Computed values

Ca₂Rh₅AgSi₂ in P4/mbm, No. 127
functional: r²SCAN
reflectance at a wavelength of 450 nm: 46 %
reflectance at a wavelength of 550 nm: 57 %
reflectance at a wavelength of 633 nm: 60 %
reflectance at a wavelength of 650 nm: 59 %

SrCa₃Cu₂O₆ in Cm, No. 8
functional: r²SCAN and HSE06
band center of the strongest IR absorption: 631 cm-1
absolute infrared intensity of the most intense band: 983 km/mol
total IR intensity: 7018 km/mol
maximum polar-mode LO frequency ωLO: 705 cm-1